crystal	symmetry	theory	result
NbAlSr₄O₈	P2₁/c	r²SCAN + SOC	VB spin splitting 0.00 meV; k-linear spin-splitting coefficient of the valence band 0.00 eV Å; conduction-band spin splitting Δ_c 0.00 meV; conduction band spin splitting parameter α_c 0.00 eV Å
TiAl₂Ca₃O₈	P2₁	r²SCAN + SOC	VB spin splitting 0.00 meV; conduction-band spin splitting Δ_c 0.00 meV
orthorhombic ZnGeN2	Pna21	r²SCAN + SOC	VB spin splitting 0.00 meV; conduction-band spin splitting Δ_c 0.00 meV
Sr₂TlAtO₆	R3	r²SCAN + SOC	VB spin splitting 2 meV; k-linear spin-splitting coefficient of the valence band 0.08 eV Å; conduction-band spin splitting Δ_c 5 meV; conduction band spin splitting parameter α_c 0.22 eV Å
SrGa₂O₇B₂	R32	r²SCAN + SOC	VB spin splitting 1 meV; conduction-band spin splitting Δ_c 0.00 meV
TlNaB₂Br₈	R3̄	r²SCAN + SOC	VB spin splitting 0.00 meV; k-linear spin-splitting coefficient of the valence band 0.00 eV Å; conduction-band spin splitting Δ_c 0.00 meV; conduction band spin splitting parameter α_c 0.00 eV Å